Crystal & Space group & System & Functional & Result & lab value \\
\hline
Mg$_2$TaN$_3$ & C2/m, no. 12 & - & DFT (r2SCAN) & bulk modulus 200 GPa & - \\
SrTe & P63/mmc & at 1.5 GPa & DFT (r2SCAN) & lattice constant a 4.595 Å; lattice constant c 8.019 Å; density 4.874 g/cm³; mean distance to the nearest neighbour 3.325 Å & SrTe (rock-salt, Fm-3m) at ambient pressure: density 4.83 g/cm³ \\